Calculations on tetragonal ZnF2(100)/cubic LaP(100) with r2SCAN+rVV10 yield a work per unit area to separate the interface into two free surfaces of 0.807 J/m^2, a shortest film–substrate distance of 2.36 Å and an interfacial dipole shift of 1.67 eV.
Calculations on SnAu4Ba in C2/m with r2SCAN yield an interband imaginary permittivity ε″ at 0.5 eV of 70, an interband imaginary permittivity ε″ at 0.75 eV of 53, an interband imaginary permittivity ε″ at 1 eV of 37, an interband imaginary permittivity ε″ at 1.25 eV of 32, an interband imaginary permittivity ε″ at 1.5 eV of 27 and an interband imaginary permittivity ε″ at 2 eV of 17.
Calculations on AgMgIn4Se8 in R3m with r2SCAN+rVV10 yield a CIELAB lightness of 55, a CIE a* of -1, a CIELAB yellow-blue coordinate b* of -3 and a C* (CIELAB color) of 3.
Calculations on the (014) facet of TaThC2 in Pnma with r2SCAN yield a WF of 3.04 eV.
Calculations on IrO9Se3 in Cc with r2SCAN+rVV10 yield an Ir 5d PDOS per atom integrated over occupied states of 6.2, an occupied Ir 5d band centre relative to the VBM of -4.57 eV, a Se 4p PDOS per atom integrated over occupied states of 2.1, an occupied Se 4p band centre relative to the VBM of -5.37 eV, an O 2p PDOS per atom integrated over occupied states of 4.7 and an occupied O 2p band centre relative to the VBM of -3.48 eV.
With r2SCAN+rVV10, we obtain for InLiK2Br6 in P21/c an atomic volume of 29.1 A^3/atom.
Calculations on RhLaSb in I41md with r2SCAN+rVV10 yield a density of states at the Fermi level with spin-orbit coupling of 0.50 per eV per atom.
Calculations on Rh8MgLa3 in R3m with r2SCAN yield an absorption cross section per unit volume of a small sphere in water from 400 to 700 nm of 14 μm²/μm³ and an absorption cross section per unit volume of a small sphere in water from 700 to 1350 nm of 3.6 μm²/μm³.
Calculations on calcium metasilicate in P21/m with r2SCAN yield a 11 component of the elastic stiffness tensor in Voigt notation of 145 GPa, a 12 component of the elastic stiffness tensor in Voigt notation of 42.0 GPa, a 13 component of the elastic stiffness tensor in Voigt notation of 78.5 GPa, a 22 component of the elastic stiffness tensor in Voigt notation of 222 GPa, a 23 component of the elastic stiffness tensor in Voigt notation of 56.0 GPa and a 33 component of the elastic stiffness tensor in Voigt notation of 146 GPa.
With HSE06 with r2SCAN's spin-orbit shift, we obtain for the HfNBr/PtSe2 vdW heterojunction a theoretical E_g(PtSe2) of 1.74 eV and a theoretical E_g(HfNBr) of 2.97 eV.
Calculations on Rb2Ni(SO4)2·6H2O in P21/c with r2SCAN+U yield an energy above the ground-state hull of 0.0 meV per atom and a density of 2.62 g/cm^3.
With r2SCAN+rVV10, we obtain for the CoAl(110)–SrF2(111) (fluorite type) interface (remark: this method failed a lab check: a work of adhesion's change between two substrates) a reversible work per unit area to separate the interface into two free surfaces of 0.440 J/m^2, a W_ad (capped at 2γ_metal) of 0.442 J/m^2 and a contact angle θ of 147 deg.